First-principles data

DFT (LDA) predicts that chalcopyrite zinc tin phosphide has a V/N of 21.6 Å³/atom. rev-vdW-DF2 gives Zn2WMoN4 (P-6m2) a calculated minimum direct band gap of 1.525 eV. DFT (r2SCAN) predicts that LiTlS2 (Pna21) has an occupation n_6s per Tl atom of 1.1, a VBM-referenced center of mass of the occupied Tl 6s partial DOS of -5.99 eV, an occupation n_6p per Tl atom of 1.4, an occupation n_3p per S atom of 4.8 and a VBM-referenced center of mass of the occupied S 3p partial DOS of -1.48 eV. r²SCAN+SOC gives CsCl-type barium telluride (remark: The undoped crystal's own electrons and holes change the coefficient by 10 μV/K or more up to 10¹⁸ per cm³ at 900 K, and the second set's often at heavier doping and lower temperature too. Those values hang on the gap, and on giving electrons and holes the same relaxation time. r2SCAN usually makes a gap too narrow. HSE06 gives these bands a gap of 1.42 eV) an intrinsic Seebeck coefficient at 600 K of 56 uV/K and an intrinsic Seebeck coefficient at 900 K of 20 uV/K.